First-principles data

1. tetragonal CuAg2SbTe4 in I-42m: the Boltzmann equation for a metal (r2SCAN, scaled by Ziman's formula, with PBEsol's spin-orbit correction) phonon-limited resistivity at 77 K from the Ziman formula (r2SCAN, including any spin-orbit correction) 30.19 micro-ohm cm
2. cubic Pd6HfY in Fm-3m, spin-orbit: if heavy: the Boltzmann equation for a metal (r2SCAN, scaled by Ziman's formula, with PBEsol's spin-orbit correction) phonon-limited resistivity at 77 K from the Ziman formula (r2SCAN, including any spin-orbit correction) 0.91 micro-ohm cm